According to r2SCAN+rVV10, Tl2TcI4Br2 (space group No. 12) has an effective electron mass in the b direction of 0.73 m₀, an electron effective mass at 12° from the c axis of 1.3 m₀ and an electron effective mass at 12° from the normal to the bc plane of 3.9 m₀.
According to HSE06 hybrid DFT, Br on Te's site in InTe (space group R3m) (site 3a at 0 0 0.28) has a (−1/+1) CTL above the VBM of 0.77 eV and a (−1/+1) CTL below the CBM of 0.24 eV.
At the HSE06 hybrid DFT level, Mg3In2S6 (space group C2/m) shows an average volume per atom of 20.1 Å3/atom.
At the HSE06+SOC level, p-type transport in NaAsS2 (space group No. 14) shows a largest ratio of power factor to scattering time at 300 K with a thermopower of at least 100 μV/K in magnitude of 8.8 ×10¹⁰ W/(m K² s).
According to r2SCAN+rVV10 with HSE06 band edges, Zr on Sc's site in Cs2LiScCl6 (space group R-3m) (site 3b at 0 0 0.5) (remark: further charges may be stable) has a ZPL for capture of a valence-band hole (initial charge state 0) of 4.02 eV, an average phonon energy for hole capture in charge state 0 of 37 meV and a luminescence band maximum for radiative capture of a hole by the defect with charge 0 of 3.30 eV.
According to r2SCAN meta-GGA, Pt2GaB2 (space group No. 4) has an average volume per atom of 12.3 Å3/atom.
At the HSE06, of the electrons alone, at long wavelengths level, orthorhombic perovskite BiInO3 (space group No. 33) shows a refractive index anisotropy (Δn) of 0.104 and a n of 2.247.
At the HSE06 hybrid DFT level, the diamond-cubic Ge (110) surface (top layer a half layer of Ge, then Ge, from the bulk band edges) shows an E_vac − E_CBM of 4.23 eV. In experiments on Ge (diamond structure, Fd-3m), the surface electron affinity is 4 eV (298 K).
According to r2SCAN meta-GGA, Y3MgAgAu2Al2 (space group No. 38) has a Bader volume averaged over Y sites of 16.1 Å^3, a Bader volume averaged over Mg sites of 7.8 Å^3, a Bader volume averaged over Ag sites of 33.6 Å^3, a Bader volume averaged over Au sites of 34.8 Å^3 and a Bader volume averaged over Al sites of 17.3 Å^3.
At the r2SCAN meta-GGA level, NbFeNiGa (space group I-4m2) shows a density of electronic states g(E) within roughly 0.2 eV on either side of the Fermi level of 0.403 states/eV per atom and a Fermi-surface average of v_F of 2.028 10⁵ m/s.
At the r2SCAN+rVV10 level, AgSb2TeS3 (space group No. 166) shows a bulk modulus K of 57 GPa.
At the PET-OMat-S (machine-learned potential) level, SrGa2Si2 (space group No. 164) shows a lowest optical phonon frequency at Γ (imaginary shown as negative) of 52.21 1/cm.
At the r2SCAN+U+rVV10 level, CsAgCo2Cl8 (space group No. 1) shows an electron effective mass along the a axis of 6.9 m₀.
According to HSE06+SOC, p-type transport in Ge3As2Se6 (space group No. 166) has a S at carrier concentration 1e+18 cm⁻³ and T = 300 K of 475 μV/K, a S at carrier concentration 1e+19 cm⁻³ and T = 300 K of 276 μV/K and a S at carrier concentration 1e+20 cm⁻³ and T = 300 K of 71 μV/K.
At the r2SCAN+U level, Sr2InNpO6 (space group No. 14) shows a 5f orbital population per Np atom (occupied states) of 3.6, a centroid of the occupied Np 5f PDOS (E_VBM = 0) of -1.77 eV, a 2p orbital population per O atom (occupied states) of 4.9 and a centroid of the occupied O 2p PDOS (E_VBM = 0) of -3.01 eV.
According to r2SCAN meta-GGA, Eu2BrClF2 (space group P4mm) (at 600 K) has a lattice component of thermal conductivity (κ_l) of 1.1 W/(m K), a κ_L (isotopically pure) of 1.1 W/(m K), a phonon thermal conductivity for a grain size of 100 nm of 0.93 W/(m K), a thermal diffusivity α (lattice only) of 0.53 mm²/s, a constant-volume heat capacity of 1.99 MJ/(m³ K) and a heat-capacity-weighted anharmonic linewidth (% of frequency) of 6.4.